Simulation summary

calcium fluoride (CaF2) (space group Fm-3m), Y_Ca–Y_Ca center; r²SCAN (remark: the host may rearrange around Y_Ca–Y_Ca(-1); the host may rearrange around Y_Ca–Y_Ca(-2)); (2-/-) thermodynamic transition level above the valence band edge: 8.25 eV
β-tellurium dioxide; r²SCAN+rVV10; E_form: -1.11 eV per atom; vs lab value: formation enthalpy -323 kJ/mol (orthorhombic)
HfV2O6 (space group C2/m); r²SCAN+U; lowest optical phonon frequency ω_opt(Γ): 97 cm-1
Tl2Ni(H2P2O7)2·2H2O (space group P-1); r²SCAN+U+rVV10; E_form: -1.75 eV per atom
Fe3Co3Ga2 (space group Pmmm); r²SCAN; m(Ga): -0.08 Bohr magnetons
HgZn3Te4 (space group Pmn21); r²SCAN+rVV10; E above hull: 9 meV per atom; cohesive energy: 2.41 eV per atom; crystal density: 6.36 g/cm^3; E_form (SOC): -0.430 eV per atom
Cs3TiF7 (space group P4/mbm), electrons; HSE06 + spin-orbit coupling (remark: The electrons are so heavy that they may hop rather than move in bands, which the calculation assumes); largest ratio of power factor to scattering time at 300 K: 1.1 ×10¹⁰ W/(m K² s); largest ratio of power factor to scattering time at 600 K: 0.63 ×10¹⁰ W/(m K² s); largest ratio of power factor to scattering time at 900 K: 0.43 ×10¹⁰ W/(m K² s)
Aea2 Si2CN4(100) on Fm-3m PbTe(100), fit 2; r²SCAN+rVV10; interfacial work of separation: 0.674 J/m2; shortest interatomic distance across the interface: 2.34 Å; interfacial dipole: 0.494 eV
NiCo2HfO6 (space group R3), biaxial ε_∥ = +0.8%, (0001) plane; PBEsol (remark: doubtful); hole conductivity effective mass (directional harmonic mean): 3.419 m_0
Ca2AlO4 (space group I4/mmm); HSE06; theoretical electronic band gap: 0.00 eV
TaP(001) [I41md] grown on InGaP2(100) [P-4m2] [zincblende (110)]; r²SCAN+rVV10; shortest interatomic distance across the interface: 2.50 Å
YTaB4 (space group P6/mmm); r²SCAN; lightness (L*): 77; color coordinate a*: 1; CIELAB b*: 3; CIELAB chroma: 3
Sr2Bi2O5 (space group P21/m), V_O, Wyckoff 4f, x = 0.17, y = 0.51, z = 0.41; DD-RSH-CAM (remark: further charges may be stable); (+/2+) thermodynamic transition level above the valence band edge: 2.15 eV; (+/2+) thermodynamic transition level below the conduction band edge: 1.92 eV; (0/+) thermodynamic transition level above the valence band edge: 2.61 eV; (0/+) thermodynamic transition level below the conduction band edge: 1.46 eV
MoCr2B4 (space group Immm); r²SCAN; Re(ε) at 633 nm: -4.6; imaginary part of the dielectric function at 633 nm: 23
Ag3AuS2 (space group R32); r²SCAN; theoretical lowest direct bandgap including spin-orbit interaction: 1.69 eV
ordered Ga0.25Al0.75P (space group P-43m); r²SCAN; ε_elec from r2SCAN: 7.83
Zr3In (space group I4/mmm); r²SCAN; electric field gradient V_zz at In: 2.86 ×10²¹ V/m²; EFG asymmetry (In): 0.00; magnitude of C_Q(In): 53.4 MHz; highest nuclear quadrupole resonance frequency of indium: 8.91 MHz
monolayer WS2 on CoSi2(110); r²SCAN+rVV10 with HSE06 band edges (remark: this method failed a lab check: a barrier's change between two contacts, against spectra); Schottky barrier height for electrons: 0.846 eV; Schottky barrier height for holes: 1.22 eV
L12 MnNi3; PBEsol; electron-phonon resistivity at 300 K: 5.8 μΩ-cm; vs lab value: resistivity 30 μΩ cm (ordered fcc, atomically ordered, before neutron irradiation)
La3Cu3Si (space group C2/m); r²SCAN; volume per atom: 23.8 A^3/atom
C13H13O5PW (space group P-1); r²SCAN+rVV10; average atomic basin volume of tungsten from Bader analysis: 13.6 Å3; average atomic basin volume of hydrogen from Bader analysis: 6.9 Å3; average atomic basin volume of carbon from Bader analysis: 10.1 Å3; average atomic basin volume of phosphorus from Bader analysis: 14.9 Å3; average atomic basin volume of oxygen from Bader analysis: 18.9 Å3
melt-quenched amorphous silicon-nitrogen (42.9 at.% Si and 57.1 at.% N), Na_Si; HSE06 (remark: this method failed its lab check in oxides; a learned potential made the glass); site-to-site standard deviation of the ε(-1/-2) transition level relative to the valence band maximum: 0.76 eV; site-to-site standard deviation of the ε(-2/-3) transition level relative to the valence band maximum: 0.48 eV; site-to-site standard deviation of the ε(-1/-3) transition level relative to the valence band maximum: 0.61 eV
Ba2HfSe4 (space group I4/mmm), +0.5% biaxial strain in the (001) plane; PET-OMAD-S+D3(BJ) (machine-learned potential); E_strained − E_unstrained: 0.583 meV per atom; average in-plane normal stress (+ tensile, − compressive): 0.628 GPa
BiInAsP (space group R3m), (1,1) superlattice; PBEsol; electronic DOS in a window of about ±0.4 eV centered on the Fermi energy: 0.423 states/eV per atom